{"compound": "Ag2MgGeSe3Te", "space_group": "Cm", "method": "SG4", "cell volume V [Å³]": 424.3, "number of atoms in the cell": 16}